We ran r2SCAN with HSE06 band edges on crystalline HfMoC2 on amorphous HfSiO4 with 4.5 O/nm² between them (remark: a learned potential made the glass; doubtful) and found that its p-type barrier height is 4.496 eV.
We ran r2SCAN with HSE06 band edges on Os3Hf on an amorphous SiO2 substrate (remark: a learned potential made the glass; doubtful) and found that its p-type barrier height is 5.17 eV.